{"compound": "CaLa2HfO6", "space_group": "P21/c", "method": "r²SCAN", "phonon entropy S_ph(50 K) [J/(mol K)]": 20, "phonon entropy S_ph(100 K) [J/(mol K)]": 68, "phonon entropy S_ph(200 K) [J/(mol K)]": 162, "phonon entropy S_ph(298 K) [J/(mol K)]": 238, "phonon entropy S_ph(600 K) [J/(mol K)]": 394, "phonon entropy S_ph(1000 K) [J/(mol K)]": 518}